Simulation summary

Zn$_{2}$SeS (No. 115), aluminum at the zinc position; r²SCAN with HSE06 band edges; (+1/0) donor level above the valence band 2.73 eV; (+1/0) donor level below the conduction band 0.03 eV